At the PBEsol+DMFT level, AlFeSi$_2$ [Cmcm] shows a γ$_{el}$ of 4.548 mJ/(mol K²). At the PBEsol+DMFT level, NbTaCuSb$_3$ [I2$_1$2$_1$2$_1$] shows a γ$_{el}$ of 8.706 mJ/(mol K²). At the PBEsol+DMFT level, ReNiPdSe6 [P312] shows a γ$_{el}$ of 19.224 mJ/(mol K²). According to PBEsol+DMFT, AlPtTi [P6$_3$/mmc] has a γ$_{el}$ of 5.739 mJ/(mol K²). When LaNi5 (P6/mmm) is measured, the Sommerfeld coefficient is 36.48 mJ/(mol K²) (from data at 1-5 K, heat capacity). According to PBEsol+DMFT, CaCu5-type lanthanum pentanickel (LaNi5) [P6/mmm] has a γ$_{el}$ of 40.740 mJ/(mol K²). According to PBEsol+DMFT, Zn$_5$CoZr [P4/mmm] has a γ$_{el}$ of 13.797 mJ/(mol K²). According to PBEsol+DMFT, ZnRh$_2$Ba$_2$ [R-3m] (-1.6% (0001) biaxial strain) has a γ$_{el}$ of 9.990 mJ/(mol K²). According to PBEsol+DMFT, Sn$_3$NiFe$_2$ [Cmmm] has a γ$_{el}$ of 101.46 mJ/(mol K²). At the PBEsol+DMFT level, RhTa$_6$Sb [Pm-3] ((1,1) superlattice) shows a γ$_{el}$ of 23.232 mJ/(mol K²). According to PBEsol+DMFT, GaCr [Cmcm] has a γ$_{el}$ of 17.250 mJ/(mol K²). According to PBEsol+DMFT, ZnRh$_2$Nb [Fm-3m] has a γ$_{el}$ of 8.312 mJ/(mol K²). At the PBEsol+DMFT level, Ir$_3$Ru [I4/mmm] shows a γ$_{el}$ of 9.076 mJ/(mol K²).